DFT results

## AgBa2 in I4/mmm, (110)-oriented surface, 11.5 Å film
DFT-PBEsol results
DOS near E_F (about ±0.2 eV): 1.094 states/eV per atom

## CoSe, sheet, two layers, turned 180°, Se over Se
EV93 results
DOS near E_F (about ±0.2 eV): 0.976 states/eV per atom